Calculated properties

formula, symmetry, theory, reflectance (450 nm) [%], reflectance (550 nm) [%], reflectance (633 nm) [%], reflectance (650 nm) [%]
GaRhZr, Pnma, DFT (r2SCAN), 49, 50, 53, 53
La2MgIr3P4, P-4m2, DFT (r2SCAN), 36, 37, 38, 39